According to MACE-MPA-0+D3(BJ) (machine-learned potential), NiMg₃O₄ (Pm-3m) has a conventional cell volume (8 atoms) of 74.66 Å³. According to GGA-PBE, Ge₂N₂O (Cmc2₁) has a cell volume (20 atoms) of 285.7 Å³ and a volume per atom of 14.29 Å³. At the r²SCAN level, MgCdS₂ (R3m) shows a cell volume V (hexagonal axes) of 576.7 Å³ and a number of atoms in the cell of 24. At the EAM (force field) level, Mo₂W (C2/m) shows a unit cell volume (12 atoms) of 189.5 Å³. At the MACE-MPA-0 (machine-learned potential) level, Ba2Au6AgZn (C2/m) (remark: doubtful) shows a cell volume V of 528.5 Å³ and a number of atoms in the cell of 20. According to r²SCAN, Pd₄RbSi₄ (I4/m) has a conventional cell volume (Z = 2) of 328.0 Å³. According to HSE, Ca2Cu4SeS3 (Cm) has a volume of the conventional unit cell of 361.7 Å³ and a number of atoms in the cell of 20. According to LDA, V3Sb2 (R-3m) has a cell volume (hexagonal axes) of 511.3 Å³ and a number of atoms in the cell of 30. According to r²SCAN, L12 PtFe₃ (Pm-3m) has a volume of the unit cell (Z = 1) of 52.43 Å³. According to HSE, Ti₃Si₄C₇ (R3m) has a unit-cell volume (hexagonal axes) of 478.9 Å³, a number of formula units Z of 3 and a volume per atom of 11.40 Å³. According to HSE, Al₃CuNiPdZr₃ (P-6) has a cell volume (9 atoms) of 150.0 Å³ and a volume per atom of 16.66 Å³. According to r2SCAN+rVV10, Sn₂ZnMgSb₄ (I-4) has a cell volume V of 1567 Å³, a number of formula units Z of 6 and a volume per atom of 32.65 Å³. According to r2SCAN+rVV10, K₃FrS₂ (Pmc2₁) has a unit-cell volume of 392.9 Å³ and a number of formula units Z of 2. At the r²SCAN level, FeYSr₂O₆ (Fm-3m) (remark: not the ground state) shows a cell volume V of 518.0 Å³ and a number of atoms in the cell of 40. At the rev-vdW-DF2 level, CrCu₂Se₄ (C2) shows a cell volume (14 atoms) of 297.1 Å³. According to r²SCAN, Al₂MoTiSi₂ (F222) has a conventional cell volume of 349.7 Å³ and a number of atoms in the cell of 24. At the GGA-PBEsol level, Ru₃NbB (Pm-3m) shows a conventional cell volume of 65.44 Å³, a number of formula units Z of 1 and a volume per atom of 13.09 Å³. According to r2SCAN+rVV10, Sn3S (Pmm2) has a unit cell volume of 106.0 Å³ and a number of atoms in the cell of 4. According to r2SCAN+D4, MoOF₃ (I4mm) has a conventional cell volume of 127.7 Å³ and a number of atoms in the cell of 10. At the PET-OMAD-S (machine-learned potential) level, GaIn₄YN₆ (C2/m) shows a volume of the conventional unit cell (24 atoms) of 297.7 Å³ and a volume per atom of 12.40 Å³. At the LAK level, gamma-TiAl (P4/mmm) shows a volume of the conventional unit cell (2 atoms) of 32.81 Å³. According to GGA-PBEsol, Ge₇Si₅ (Cm) has a unit cell volume (Z = 2) of 520.4 Å³. At the PET-MAD-S 1.6 (machine-learned potential) level, Bi₂SrLi₄ (R-3m) shows a unit cell volume (hexagonal axes, 21 atoms) of 516.1 Å³ and a volume per atom of 24.58 Å³. At the r²SCAN level, NiCo₈MoTa₂ (P3m1) shows a unit-cell volume (Z = 1) of 147.4 Å³. According to GGA-PBE, trigonal Te (P3₁21) has a conventional cell volume (3 atoms) of 104.0 Å³. At the PBE0 level, cubic double perovskite WMgBa₂O₆ shows a conventional cell volume (Z = 4) of 531.2 Å³. At the PET-MAD-S 1.6 (machine-learned potential) level, PbFCl-type BaFI shows a cell volume (6 atoms) of 175.4 Å³ and a volume per atom of 29.24 Å³. According to r2SCAN+U, Ba2CrO4 (Pnma) has a unit cell volume of 474.3 Å³, a number of formula units Z of 4 and a volume per atom of 16.94 Å³. At the r²SCAN level, Li₂ThC₃N₆ (R-3c) shows a unit cell volume (hexagonal axes) of 939.6 Å³ and a number of formula units Z of 6. According to r2SCAN+SOC, YScInAl (F-43m) has a cell volume of 366.2 Å³ and a number of formula units Z of 4. According to r²SCAN, Au₂Ag₃Pt₂ (C2/m) has a volume of the conventional unit cell of 233.2 Å³ and a number of formula units Z of 2. According to r2SCAN+rVV10, SrCa2H6 (P-3m1) has a volume of the conventional unit cell (Z = 1) of 128.2 Å³ and a volume per atom of 14.25 Å³.